triclinic CsSb$_{2}$S$_{4}$ in P-1, #2, p-type conduction; HSE06 + spin-orbit coupling; highest power factor normalised by the relaxation time at 300 K with a Seebeck coefficient of magnitude no less than 100 microvolts per K: 8.6 ×10¹⁰ W/(m K² s)
orthorhombic BeGeN$_{2}$ in Pna2$_{1}$, #33, p-type conduction; r2SCAN + spin-orbit coupling; (PF/τ)_max (300 K): 13 ×10¹⁰ W/(m K² s); (PF/τ)_max (600 K): 38 ×10¹⁰ W/(m K² s); (PF/τ)_max (900 K): 65 ×10¹⁰ W/(m K² s)